Q: What does r²SCAN+rVV10 give for orthorhombic NSr₂Tl (space group Cmcm)?
A: The mean Bader charge (Sr) is 1.34 e, the mean Bader charge (Tl) is -0.74 e and the mean Bader charge (N) is -1.94 e.

Task: estimate the r²SCAN+rVV10 result for Sc3Te4 (space group C2/m).
Answer: mean Bader charge (Sc) 1.62 e and mean Bader charge (Te) -1.21 e

Task: estimate the r²SCAN+U+rVV10 result for triclinic I₃KTi (space group P1).
Answer: mean Bader charge (K) 0.85 e, mean Bader charge (Ti) 1.36 e and mean Bader charge (I) -0.74 e

Q: What does r2SCAN give for orthorhombic In₃Sn₂ (space group Immm)?
A: The mean Bader charge (In) is 0.07 e and the mean Bader charge (Sn) is -0.11 e.

Q: What does r²SCAN+rVV10 give for tetragonal Br₆Cs₃Sb (space group P4₂/m)?
A: The mean Bader charge (Cs) is 0.85 e, the mean Bader charge (Sb) is 1.43 e and the mean Bader charge (Br) is -0.66 e.

Task: estimate the r2SCAN result for tetragonal FeMnP₂Y (space group I4̄m2).
Answer: mean Bader charge (Y) 1.70 e, mean Bader charge (Mn) 0.52 e, mean Bader charge (Fe) 0.22 e and mean Bader charge (P) -1.22 e

Q: What does r2SCAN give for BiP2O6 (space group Cmcm)?
A: The mean Bader charge (Bi) is 1.55 e, the mean Bader charge (P) is 3.88 e and the mean Bader charge (O) is -1.55 e.

Q: What does r2SCAN give for monoclinic O₃Y₂ (space group P2₁/m)?
A: The mean Bader charge (Y) is 2.20 e and the mean Bader charge (O) is -1.47 e.

Task: estimate the r²SCAN+rVV10 result for monoclinic Br₄OTaTl (space group C2).
Answer: mean Bader charge (Tl) 0.71 e, mean Bader charge (Ta) 2.60 e, mean Bader charge (O) -1.17 e and mean Bader charge (Br) -0.53 e

Task: estimate the r2SCAN result for K2TiSnO4 (space group Pmmn).
Answer: mean Bader charge (K) 0.83 e, mean Bader charge (Ti) 2.18 e, mean Bader charge (Sn) 1.37 e and mean Bader charge (O) -1.30 e

Task: estimate the r2SCAN result for monoclinic CrCsLiO₄ (space group P2₁/c).
Answer: mean Bader charge (Cs) 0.91 e, mean Bader charge (Li) 0.90 e, mean Bader charge (Cr) 2.19 e and mean Bader charge (O) -1.00 e

Q: What does r2SCAN give for Sr2CuGe (space group P21/m)?
A: The mean Bader charge (Sr) is 1.28 e, the mean Bader charge (Cu) is -0.95 e and the mean Bader charge (Ge) is -1.60 e.

Task: estimate the r2SCAN result for trigonal MgPt₂Zn₂Zr (space group P3̄m1).
Answer: mean Bader charge (Mg) 1.61 e, mean Bader charge (Zr) 1.75 e, mean Bader charge (Pt) -1.76 e and mean Bader charge (Zn) 0.08 e

Q: What does r2SCAN give for tetragonal CuTiZr₂ (space group P4/mmm)?
A: The mean Bader charge (Zr) is 0.39 e, the mean Bader charge (Ti) is 0.36 e and the mean Bader charge (Cu) is -1.15 e.

Q: What does r2SCAN give for hexagonal Al₃Ni₂Ti₃ (space group P6̄2m)?
A: The mean Bader charge (Ti) is 1.26 e, the mean Bader charge (Ni) is -1.88 e and the mean Bader charge (Al) is -0.01 e.

Q: What does r2SCAN give for YNi2Sn3 (space group I4/mmm)?
A: The mean Bader charge (Y) is 1.72 e, the mean Bader charge (Ni) is -0.66 e and the mean Bader charge (Sn) is -0.13 e.

Task: estimate the r²SCAN+U result for tetragonal FeNbO₄ (space group I4̄m2).
Answer: mean Bader charge (Fe) 1.95 e, mean Bader charge (Nb) 2.92 e and mean Bader charge (O) -1.22 e

Q: What does r2SCAN give for double perovskite Ba₂O₆TaY (space group Fm3̄m)?
A: The mean Bader charge (Ba) is 1.59 e, the mean Bader charge (Y) is 2.21 e, the mean Bader charge (Ta) is 3.00 e and the mean Bader charge (O) is -1.40 e.

Q: What does r2SCAN give for monoclinic Sc₂Se (space group C2/m)?
A: The mean Bader charge (Sc) is 0.83 e and the mean Bader charge (Se) is -1.65 e.

Q: What does r2SCAN give for rhombohedral Ge₇Ir₃Sr (space group R3̄c)?
A: The mean Bader charge (Sr) is 1.38 e, the mean Bader charge (Ir) is -0.97 e and the mean Bader charge (Ge) is 0.22 e.

Task: estimate the r2SCAN result for D019 Mg₃Y.
Answer: mean Bader charge (Y) 1.03 e and mean Bader charge (Mg) -0.34 e

Q: What does r²SCAN+rVV10 give for monoclinic CuPtTe₄ (space group P2/m)?
A: The mean Bader charge (Cu) is 0.21 e, the mean Bader charge (Pt) is -0.44 e and the mean Bader charge (Te) is 0.06 e.

Task: estimate the r2SCAN result for orthorhombic Al₂BiO₈Sb (space group Cmmm).
Answer: mean Bader charge (Bi) 2.68 e, mean Bader charge (Al) 2.60 e, mean Bader charge (Sb) 3.12 e and mean Bader charge (O) -1.37 e

Q: What does r2SCAN give for tetragonal Ag₂Si₂Sr (space group P4/nmm)?
A: The mean Bader charge (Sr) is 1.40 e, the mean Bader charge (Ag) is -0.51 e and the mean Bader charge (Si) is -0.19 e.